Within r2SCAN, HfTa$_{2}$AlC$_{4}$ (#1) is found to have a volumetric mass density of 11.49 g/cm^3 and an average nearest-neighbor distance ⟨d$_{NN}$⟩ of 2.196 angstrom.